Calculated properties

Cs$_{3}$FCl$_{2}$ (P-3m1)
functional: SevenNet-0 (machine-learned potential)
unit-cell volume (6 atoms): 228.9 Å³
volume per atom: 38.14 Å³

Cd$_{4}$S$_{3}$Se (R3m)
functional: GGA-PBEsol
unit-cell volume (hexagonal axes): 612.4 Å³
number of formula units Z: 3
volume per atom: 25.52 Å³

AuRbCsBr (F-43m)
functional: GGA-PBEsol
unit-cell volume: 573.8 Å³
number of atoms in the cell: 16
volume per atom: 35.86 Å³

Al$_{2}$YN$_{3}$ (Cmc2$_{1}$)
functional: LDA
unit-cell volume: 288.5 Å³
number of formula units Z: 4

TmO$_{2}$H$_{2}$Cl (Pnma)
functional: r2SCAN+D4
unit-cell volume (24 atoms): 271.2 Å³

Ru$_{3}$Ta$_{3}$Nb$_{2}$ (R-3m)
functional: BLYP
unit-cell volume (hexagonal axes): 424.4 Å³
number of atoms in the cell: 24

In2Al3PAs4 (Cm)
functional: HSE06
unit-cell volume: 487.9 Å³
number of formula units Z: 2

zincblende Si$_{0.5}$Ge$_{0.5}$
functional: GGA-PBEsol
unit-cell volume (8 atoms): 169.7 Å³

Mo$_{2}$TaC$_{2}$ (R-3m)
functional: GGA-PBEsol
unit-cell volume (hexagonal axes, Z = 3): 176.3 Å³
volume per atom: 11.75 Å³

SnPdS$_{4}$ (C2/m)
functional: rev-vdW-DF2
unit-cell volume: 249.8 Å³
number of formula units Z: 2
volume per atom: 20.82 Å³

Pb2SSe (R3m)
functional: PET-MAD-S 1.6 (machine-learned potential)
unit-cell volume (hexagonal axes): 337.6 Å³
number of formula units Z: 3
volume per atom: 28.13 Å³

SnMnCu$_{2}$SSe$_{3}$ (Cm)
functional: MACE-MPA-0 (machine-learned potential)
unit-cell volume: 372.5 Å³
number of formula units Z: 2